DFT results

crystal	space group	method	remark	result
TaNbSi4	P4/mmm	DFT-PBEsol	-	volume of the conventional unit cell 86.62 Å³; number of atoms in the cell 6
gamma-titanium aluminide	-	optB88-vdW	-	volume of the unit cell (2 atoms) 32.24 Å³
Al2CNSc6	Fm-3m	DFT-PBEsol	-	volume of the unit cell (Z = 4) 689.8 Å³; volume per atom 17.24 Å³
BeZn2Se2Te	P3m1	DFT-HSE06	-	unit-cell volume (Z = 1) 137.2 Å³; volume per atom 22.87 Å³
C2Hf3NbSi2	P3m1	DFT-r2SCAN	-	cell volume (8 atoms) 120.2 Å³; volume per atom 15.02 Å³
As5C8Hf12	P-6m2	DFT-r2SCAN	-	unit cell volume 373.8 Å³; number of atoms in the cell 25
AgAl2LiTe4	I-42m	BEEF-vdW	-	volume of the conventional unit cell (16 atoms) 499.2 Å³; volume per atom 31.20 Å³
BaSrGa2Al2	P4mm	DFT-HSE06	-	volume of the unit cell (6 atoms) 160.1 Å³; volume per atom 26.68 Å³
lanarkite-type O5Pb2Se	-	DFT-r2SCAN	-	unit cell volume 531.2 Å³; number of formula units Z 4
Ba2O4Sc	I4/mmm	AM05	-	unit cell volume (Z = 2) 228.4 Å³
CdMg2S2Se4Zn3	P1	DFT-r2SCAN	-	cell volume 284.4 Å³; number of formula units Z 1
trigonal selenium	P3121	DFT (LDA)	doubtful: it relaxed to a cell whose proportions differ from the given one's by over 8%	cell volume V (3 atoms) 69.10 Å³; volume per atom 23.03 Å³
I2K	P-1	DFT-PBEsol	-	conventional cell volume (Z = 2) 276.5 Å³
In4PAs2Sb	P-4m2	MS1	-	conventional cell volume 236.5 Å³; number of formula units Z 1; volume per atom 29.56 Å³
GaLaN	Cmcm	r2SCAN+rVV10	-	conventional cell volume 216.5 Å³; number of atoms in the cell 12
BiMoO4	Cmcm	r2SCAN+U	-	volume of the unit cell (Z = 4) 327.8 Å³